Crystal; Space group; Method; Energy above hull [meV/atom]; Cohesive energy [eV/atom]; States at Fermi level [per eV per atom]; Unenhanced Sommerfeld coefficient [mJ/(mol K²)]; Density [g/cm³]
Sc2Rh2Ga intermetallic; #71; DFT (r2SCAN); 71; 5.28; 0.52; 6.10; 6.96